{"formula": "HfS2", "sg": "#166", "xc": "DFT (r2SCAN)", "electron-phonon contribution to the band gap temperature coefficient at 300 K (fixed lattice) [meV/K]": -0.18, "explicit (electron-phonon) part of the zero-point shift of E_g [meV]": -105, "constant-volume vibrational band-gap renormalisation at 300 K [meV]": -126}
{"formula": "ferroelectric LiTaO3", "experiment": "electronic permittivity = 4.75 (single crystal, at 500 nm, along c, square of index near 500 nm, not long-wavelength limit)", "xc": "DFT (r2SCAN)", "slope of E_g(T) at T = 300 K [meV/K]": -0.91, "ΔE_g(ZPR) [meV]": -626, "vibrational correction to the energy gap at 300 K including zero-point motion [meV]": -779, "band gap shift ΔE_g at 300 K relative to 0 K [meV]": -153, "mean optical dielectric constant": 4.60}
{"formula": "BaYCuTe3", "sg": "#63", "xc": "DFT (r2SCAN)", "electron-phonon contribution to the band gap temperature coefficient at 300 K (fixed lattice) [meV/K]": -0.14, "explicit (electron-phonon) part of the zero-point shift of E_g [meV]": -44, "constant-volume vibrational band-gap renormalisation at 300 K [meV]": -72}
{"formula": "Sr3AlO4F", "sg": "#140", "xc": "DFT (r2SCAN)", "electron-phonon contribution to the band gap temperature coefficient at 300 K (fixed lattice) [meV/K]": -0.90, "explicit (electron-phonon) part of the zero-point shift of E_g [meV]": -534, "constant-volume vibrational band-gap renormalisation at 300 K [meV]": -652}
{"formula": "Ba4Zr3TiO12", "sg": "#107", "xc": "DFT (r2SCAN)", "electron-phonon contribution to the band gap temperature coefficient at 300 K (fixed lattice) [meV/K]": -0.13, "explicit (electron-phonon) part of the zero-point shift of E_g [meV]": -432, "constant-volume vibrational band-gap renormalisation at 300 K [meV]": -409}
{"formula": "Mg3CdTe4", "sg": "#115", "xc": "DFT (r2SCAN)", "electron-phonon contribution to the band gap temperature coefficient at 300 K (fixed lattice) [meV/K]": -0.66, "explicit (electron-phonon) part of the zero-point shift of E_g [meV]": -83, "constant-volume vibrational band-gap renormalisation at 300 K [meV]": -239}
{"formula": "Zn4Se3S", "sg": "P-43m", "xc": "DFT (r2SCAN)", "thermal-expansion term (dE_g/dT)_TE at 300 K [meV/K]": -0.09, "band gap shift due to zero-point lattice expansion [meV]": -19, "ΔE_g(300 K) from thermal expansion (incl. zero-point) [meV]": -35}